Holes in BaMgSiO4 [P63] was studied in r2SCAN + SOC (remark: The holes are so heavy that they may hop rather than move in bands, which the calculation assumes), where its Seebeck coefficient at 300 K (doping 1e+18 per cm³) equals 774 μV/K, its Seebeck coefficient at 300 K (doping 1e+19 per cm³) equals 576 μV/K, its Seebeck coefficient at 300 K (doping 1e+20 per cm³) equals 377 μV/K and its Seebeck coefficient at 300 K (doping 1e+21 per cm³) equals 180 μV/K.
Within r2SCAN + SOC, conduction electrons in CdCu₂SiTeSe₃ [#8] (remark: The undoped crystal's own electrons and holes change the coefficient by 10 μV/K or more up to 10¹⁸ per cm³ at 900 K, and the second set's often at heavier doping and lower temperature too. Those values hang on the gap, and on giving electrons and holes the same relaxation time. r2SCAN usually makes a gap too narrow. HSE06 gives these bands a gap of 1.28 eV) is found to have a Seebeck coefficient at 300 K (doping 1e+18 per cm³) of -216 μV/K, a Seebeck coefficient at 300 K (doping 1e+19 per cm³) of -76 μV/K and a Seebeck coefficient at 300 K (doping 1e+20 per cm³) of -43 μV/K.
Within HSE06 + SOC, conduction electrons in silver tetrafluoroaurate (AgAuF₄) [#140] is found to have a Seebeck coefficient at 300 K (doping 1e+18 per cm³) of -632 μV/K, a Seebeck coefficient at 300 K (doping 1e+19 per cm³) of -435 μV/K, a Seebeck coefficient at 300 K (doping 1e+20 per cm³) of -249 μV/K and a Seebeck coefficient at 300 K (doping 1e+21 per cm³) of -110 μV/K.
Within r2SCAN + SOC, holes in Y2Si(PO4)2(P2O7) [P21212] is found to have a Seebeck coefficient at 300 K (doping 1e+18 per cm³) of 672 μV/K, a Seebeck coefficient at 300 K (doping 1e+19 per cm³) of 474 μV/K, a Seebeck coefficient at 300 K (doping 1e+20 per cm³) of 276 μV/K and a Seebeck coefficient at 300 K (doping 1e+21 per cm³) of 93 μV/K.
Within r2SCAN + SOC, holes in GaSnO₄B [#62] is found to have a Seebeck coefficient at 300 K (doping 1e+18 per cm³) of 584 μV/K, a Seebeck coefficient at 300 K (doping 1e+19 per cm³) of 386 μV/K, a Seebeck coefficient at 300 K (doping 1e+20 per cm³) of 196 μV/K and a Seebeck coefficient at 300 K (doping 1e+21 per cm³) of 55 μV/K.
Within r2SCAN + SOC, conduction electrons in C₁₀H₁₂CdN₄O₄ [#2] is found to have a Seebeck coefficient at 300 K (doping 1e+18 per cm³) of -670 μV/K, a Seebeck coefficient at 300 K (doping 1e+19 per cm³) of -472 μV/K, a Seebeck coefficient at 300 K (doping 1e+20 per cm³) of -274 μV/K and a Seebeck coefficient at 300 K (doping 1e+21 per cm³) of -86 μV/K.
Electrons in HfZrO4 [P21] was studied in HSE06 + SOC, where its Seebeck coefficient at 300 K (doping 1e+18 per cm³) equals -708 μV/K, its Seebeck coefficient at 300 K (doping 1e+19 per cm³) equals -510 μV/K, its Seebeck coefficient at 300 K (doping 1e+20 per cm³) equals -318 μV/K and its Seebeck coefficient at 300 K (doping 1e+21 per cm³) equals -147 μV/K.
Within r2SCAN + SOC, holes in BaGa2As2O7 [R32] is found to have a Seebeck coefficient at 300 K (doping 1e+18 per cm³) of 758 μV/K, a Seebeck coefficient at 300 K (doping 1e+19 per cm³) of 560 μV/K, a Seebeck coefficient at 300 K (doping 1e+20 per cm³) of 366 μV/K and a Seebeck coefficient at 300 K (doping 1e+21 per cm³) of 189 μV/K.
Holes in CaTiS₃O₁₂ [#161] was studied in HSE06 + SOC (remark: The holes are so heavy that they may hop rather than move in bands, which the calculation assumes), where its Seebeck coefficient at 300 K (doping 1e+18 per cm³) equals 764 μV/K, its Seebeck coefficient at 300 K (doping 1e+19 per cm³) equals 566 μV/K, its Seebeck coefficient at 300 K (doping 1e+20 per cm³) equals 368 μV/K and its Seebeck coefficient at 300 K (doping 1e+21 per cm³) equals 170 μV/K.
Within HSE06 + SOC, holes in tetragonal scheelite BVO [#88] is found to have a Seebeck coefficient at 300 K (doping 1e+18 per cm³) of 679 μV/K, a Seebeck coefficient at 300 K (doping 1e+19 per cm³) of 481 μV/K, a Seebeck coefficient at 300 K (doping 1e+20 per cm³) of 287 μV/K and a Seebeck coefficient at 300 K (doping 1e+21 per cm³) of 116 μV/K.
Conduction electrons in Ag₃PTe₄ [#31] was studied in r2SCAN + SOC (remark: The undoped crystal's own electrons and holes change the coefficient by 10 μV/K or more up to 10¹⁸ per cm³ at 300 K, up to 10¹⁹ at 600 K and up to 10²⁰ at 900 K, and the second set's often at heavier doping and lower temperature too. Those values, of which some even have their sign reversed, hang on the gap, and on giving electrons and holes the same relaxation time. r2SCAN usually makes a gap too narrow. HSE06 gives these bands a gap of 0.52 eV), where its Seebeck coefficient at 300 K (doping 1e+19 per cm³) equals -163 μV/K, its Seebeck coefficient at 300 K (doping 1e+20 per cm³) equals -114 μV/K and its Seebeck coefficient at 300 K (doping 1e+21 per cm³) equals -41 μV/K.
Within r2SCAN + SOC, conduction electrons in Ga₂Th [#141] (remark: The undoped crystal's own electrons and holes change the coefficient by 10 μV/K or more up to 10²⁰ per cm³ at 300 K, up to 10²¹ at 600 K and up to 10²¹ at 900 K, and the second set's often at heavier doping and lower temperature too. Those values, of which some even have their sign reversed, hang on the overlap, and on giving electrons and holes the same relaxation time. r2SCAN can close a real gap. HSE06 gives these bands no gap) is found to have a Seebeck coefficient at 300 K (doping 1e+18 per cm³) of -2 μV/K, a Seebeck coefficient at 300 K (doping 1e+19 per cm³) of -8 μV/K, a Seebeck coefficient at 300 K (doping 1e+20 per cm³) of -63 μV/K and a Seebeck coefficient at 300 K (doping 1e+21 per cm³) of -70 μV/K.